Calculated properties

trigonal GaSrGe [No. 156]
functional: r²SCAN
DOS at EF: 0.38 per eV per atom

orthorhombic Rh6TiSc5 [No. 65]
functional: r²SCAN
DOS at EF: 0.51 per eV per atom

cubic FeY3Sr [No. 221]
functional: r²SCAN
DOS at EF: 0.74 per eV per atom

orthorhombic InYbTlTe3 [No. 63]
functional: r2SCAN+rVV10
DOS at EF: 0.47 per eV per atom